First-principles data

crystal & space group & method & remark & result \\
\hline
KBeBO3 & Cc & r2SCAN+rVV10 & - & net moment per formula unit 0.00 μB \\
ThAl & Cmcm & r2SCAN & the magnetic order is undecided & total magnetic moment 0.47 μB/formula unit \\
PbFCl-type NdSeF & - & HISS & other calculations of this phase find no net moment & total magnetic moment 3.0 μB per formula unit \\
Ba3SiO2 & Pm & r2SCAN & - & magnetic moment 0.00 μB per formula unit \\